DFT results

When Cr$_{5}$Ge$_{3}$ (space group I4/mcm, no. 140) is calculated with vdW-DF2, the total magnetic moment per atom is 0.0 μB per atom. When K$_{2}$NaVF$_{6}$ (space group R$\bar{3}$m, no. 166) is calculated with r2SCAN+U, the total magnetic moment per atom is 0.2 μB per atom. We ran r2SCAN on Mn3RuS6 (space group R-3) and found that its total magnetic moment per atom is 1.1 μB per atom. We ran r2SCAN+U+rVV10 on Tl$_{2}$MnFeCl$_{6}$ (space group C2/m, no. 12) and found that its total magnetic moment per atom is 0.1 μB per atom. We ran r2SCAN on Cr3Zn3O8 (space group R-3m) (spins parallel) and found that its total magnetic moment per atom is 0.6 μB per atom. When TiZn2Al (space group P4/mmm) is calculated with r2SCAN, the total magnetic moment per atom is 0.0 μB per atom. We ran r2SCAN+rVV10 on Ga$_{2}$TaSe$_{5}$ (space group P$\bar{1}$, no. 2) and found that its total magnetic moment per atom is 0.0 μB per atom. We ran r2SCAN+rVV10 on KB$_{4}$N$_{4}$ (space group P$\bar{6}$m2, no. 187) and found that its total magnetic moment per atom is 0.0 μB per atom. When CoMn2S3 (space group P-4m2) is calculated with r2SCAN+rVV10, the total magnetic moment per atom is 0.0 μB per atom. We ran r2SCAN on SrGePN$_{3}$ (space group Ama2, no. 40) and found that its total magnetic moment per atom is 0.0 μB per atom. When A15 trichromium silicide is calculated with r2SCAN, the total magnetic moment per atom is 0.0 μB per atom. We ran r2SCAN on CrNb$_{2}$N$_{3}$ (space group P$\bar{6}$2m, no. 189) and found that its total magnetic moment per atom is 0.0 μB per atom. When Mg$_{2}$Ni$_{3}$B (space group P4$_{3}$32, no. 212) is calculated with PBE, the total magnetic moment per atom is 0.0 μB per atom. When Sc$_{3}$ZrN (space group C2/m, no. 12) is calculated with r2SCAN (remark: the magnetic order is undecided), the total magnetic moment per atom is 0.1 μB per atom. When the Cs$_{2}$IrClBr$_{5}$(100) surface (space group I4mm, no. 107) (14.7 Å film) is calculated with HSE06, the total magnetic moment per atom is 0.1 μB per atom. When K$_{2}$CdOsO$_{6}$ (space group Fm$\bar{3}$m, no. 225) is calculated with r2SCAN, the total magnetic moment per atom is 0.0 μB per atom.